First-principles data

crystal; symmetry; method; remark; result
Mg3MoN4; Fmm2, No. 42; DFT (r2SCAN); -; "volume of the conventional unit cell 335.0 Å³; number of formula units Z 4"
MnCoZn; P3m1; DFT (r2SCAN); -; "volume of the unit cell 38.19 Å³; number of atoms in the cell 3; volume per atom 12.73 Å³"
FeCo3Ni; Pmm2, No. 25; DFT (PBEsol); not the ground state; cell volume V (Z = 2) 103.6 Å³
Sr2FeScO5; Pmc21; r2SCAN+U; -; "unit cell volume 260.8 Å³; number of formula units Z 2"
InGaAlBSb4; I-4; PET-OMAD-S (machine-learned potential); -; unit cell volume (16 atoms) 429.7 Å³
Ba3SrTa2O9; P-3m1, No. 164; DFT (PBEsol); -; "conventional cell volume 231.3 Å³; number of atoms in the cell 15"
NaLi5Cu4Be5Sn4SiS20; I-4; r2SCANh; -; "unit cell volume 1518 Å³; number of formula units Z 2"
Ta4Mn3Fe; Pmmm; PET-OMat-S (machine-learned potential); -; "unit cell volume 114.7 Å³; number of formula units Z 1"
InNbO4; P2/c, No. 13; PET-OMat-S+D3(BJ) (machine-learned potential); -; cell volume V (Z = 2) 149.0 Å³
Sc6InGaAl4N12; Cm, No. 8; PET-OMAD-S+D3(BJ) (machine-learned potential); -; cell volume V (Z = 2) 598.2 Å³
MoTe2; P-6m2; r2SCAN+rVV10; -; "volume of the unit cell 84.86 Å³; number of formula units Z 1"
NbZrS2Te2; P2/m, No. 10; rev-vdW-DF2; -; unit-cell volume (Z = 1) 144.7 Å³
Ge4Si3C; Pm, No. 6; DFT (PBEsol); -; "volume of the conventional unit cell 148.1 Å³; number of atoms in the cell 8; volume per atom 18.51 Å³"
BaCuIn3; Pm-3m, No. 221; SevenNet-0 (machine-learned potential); -; "unit cell volume (5 atoms) 143.1 Å³; volume per atom 28.61 Å³"
Rb4IrCuC4; P-3m1; DFT (PBEsol); -; "cell volume 254.2 Å³; number of atoms in the cell 10"
SrMn2As2; P-3m1; DFT (PBEsol); not the ground state; unit cell volume (Z = 1) 98.02 Å³
Na2CrMnAs2; Pccm, No. 49; DFT (r2SCAN); -; unit cell volume (12 atoms) 240.7 Å³
YSc3Rh4Te4; P-43m; DFT (r2SCAN); -; "unit cell volume 255.0 Å³; number of atoms in the cell 12"
CoNi3Ge2Si2; Pm, No. 6; MS2; -; "conventional cell volume 98.76 Å³; number of atoms in the cell 8"
NaBC; P63/mmc, No. 194; DFT (LDA); -; "unit cell volume (Z = 2) 54.62 Å³; volume per atom 9.104 Å³"
CuGe2As3; Cc, No. 9; DFT (PBEsol); -; unit cell volume (24 atoms) 523.7 Å³
Ba2SrLa5Ga12; R-3m, No. 166; r2SCAN+rVV10; -; "volume of the conventional unit cell (hexagonal axes) 1681 Å³; number of formula units Z 3"
ZrPt; Cmcm; DFT (r2SCAN); -; "cell volume 153.1 Å³; number of formula units Z 4"
Sr2IrGe; Amm2, No. 38; MACE-MPA-0 (machine-learned potential); -; "volume of the conventional unit cell 228.6 Å³; number of formula units Z 2"
Pb16O15Se; Cm, No. 8; r2SCAN+rVV10; -; "unit cell volume 1296 Å³; number of formula units Z 2; volume per atom 20.25 Å³"
KCu2VSe4; Pma2, No. 28; r2SCAN+rVV10; -; "volume of the conventional unit cell 413.1 Å³; number of formula units Z 2"
AcRu2In2B; P3, No. 143; DFT (r2SCAN); -; "cell volume 393.5 Å³; number of atoms in the cell 18; volume per atom 21.86 Å³"
ScW2; Fd-3m, No. 227; DFT (r2SCAN); -; conventional cell volume (24 atoms) 441.6 Å³
C8H9NO6; P-1, No. 2; r2SCAN+rVV10; -; "cell volume V (Z = 2) 425.3 Å³; volume per atom 8.860 Å³"
YRh2Ga2; Fmmm, No. 69; PET-MAD-S 1.6 (machine-learned potential); -; conventional cell volume (Z = 4) 351.0 Å³
Ba3Sc4O9; R-3m, No. 166; DFT (r2SCAN); -; unit cell volume (hexagonal axes, 48 atoms) 691.2 Å³
Pb4SeS3; Pm-3m; DFT (LDA); -; "unit cell volume 204.5 Å³; number of formula units Z 1"